DFT results

| crystal | space group | system | theory | strong-absorption edge at α = 10 × 10⁴ cm⁻¹ [eV] | spectral reflectance at 589 nm [%] | real part of the complex refractive index at 589 nm | imaginary part of the refractive index at 589 nm | real part of the complex refractive index at 193 nm | imaginary part of the refractive index at 193 nm |
|---|---|---|---|---|---|---|---|---|---|
| ordered SrHf0.5Ti0.5O3 | P4/mmm, No. 123 | at 7.5 GPa | DFT-PBEsol | 3.267 | 18.13 | 2.483 | 0.003 | 2.553 | 0.888 |